Simulation summary

Negative charge carriers (e⁻) in barium diselenite (P21/c) was studied in r2SCAN+SOC, where its Seebeck coefficient at 600 K and a carrier concentration of 1e+18 cm⁻³ equals -743 μV K⁻¹, its Seebeck coefficient at 600 K and a carrier concentration of 1e+19 cm⁻³ equals -545 μV K⁻¹, its Seebeck coefficient at 600 K and a carrier concentration of 1e+20 cm⁻³ equals -346 μV K⁻¹ and its Seebeck coefficient at 600 K and a carrier concentration of 1e+21 cm⁻³ equals -151 μV K⁻¹.